BaCr2O4 [Pmmn, No. 59]
functional: r²SCAN+U
energy above hull: 0.0 meV/atom
density: 5.37 g/cm³
measured: BaCr2O4 (orthorhombic): density = 4.9 g/cm³

Ir2CoAl3 [P4/mmm, No. 123]
functional: r²SCAN+rVV10
net moment: 0.1 μB per atom

Fr2LaInI6 [Fm-3m, No. 225]
functional: hybrid DFT (HSE06)
computed band gap: 3.2 eV

La3ZrPd12 [P4/mmm]
functional: DFT (r2SCAN)
shear modulus: 54 GPa
Young's modulus: 143 GPa

Sn2Sb2Se5 [P-3m1, No. 164]
functional: r²SCAN+rVV10
remark: without LO-TO splitting
top optical phonon: 193 cm⁻¹

Sm2Ru3Sn5 [I-43m, No. 217]
functional: DFT (r2SCAN)
field gradient Vzz (Ru): 6.45 ×10²¹ V/m²
field gradient's asymmetry (Ru): 0.68
quadrupole coupling size (Ru): 71.8 MHz
highest NQR line (Ru): 20.0 MHz

BaZnIn3 [I4mm]
functional: DFT (r2SCAN)
resistivity at 300 K: 20 μΩ cm

Sc4Au2O [I4/mmm]
functional: DFT (r2SCAN)
log moment slope with log volume: 6.10
hydrostatic bulk modulus: 110 GPa